Calculated properties

NiAlO2 (space group C2/m, no. 12), u: 5.0, double counting: following, bands: pbesol, kelvin: 600; PBEsol+DMFT at 600 K with U = 5 eV, paramagnetic; paramagnetic DMFT band gap 0.0 eV; DMFT mass enhancement 2.28; DMFT electronic specific heat coefficient per formula unit 16.8 mJ/(mol K²); maximum single-axis long-lived local moment of the paramagnetic phase from DMFT 0.57 Bohr magnetons; largest single-axis instantaneous local moment from dynamical mean-field theory 1.16 Bohr magnetons
Ti3Mn2H2 (space group I4/mmm, no. 139), double counting: fixed, bands: r2scan, kelvin: 600; r2SCAN+DMFT at 600 K with a fixed double counting, paramagnetic; paramagnetic DMFT band gap 0.0 eV; DMFT mass enhancement 1.40; DMFT electronic specific heat coefficient per formula unit 22.7 mJ/(mol K²); maximum single-axis long-lived local moment of the paramagnetic phase from DMFT 0.50 Bohr magnetons; largest single-axis instantaneous local moment from dynamical mean-field theory 1.96 Bohr magnetons
Zr2TaC2 (space group C2/c); r2SCAN+DMFT at 600 K with a fixed double counting, paramagnetic; paramagnetic DMFT band gap 0.0 eV; DMFT mass enhancement 1.02; DMFT electronic specific heat coefficient per formula unit 4.1 mJ/(mol K²); largest single-axis instantaneous local moment from dynamical mean-field theory 1.62 Bohr magnetons; maximum single-axis long-lived local moment of the paramagnetic phase from DMFT 0.07 Bohr magnetons
Sr2Fe3RuSi4 (space group P4/nmm, no. 129), double counting: fixed, bands: r2scan, kelvin: 600; r2SCAN+DMFT at 600 K with a fixed double counting, paramagnetic; paramagnetic DMFT band gap 0.0 eV; maximum single-axis long-lived local moment of the paramagnetic phase from DMFT 0.56 Bohr magnetons; largest single-axis instantaneous local moment from dynamical mean-field theory 1.80 Bohr magnetons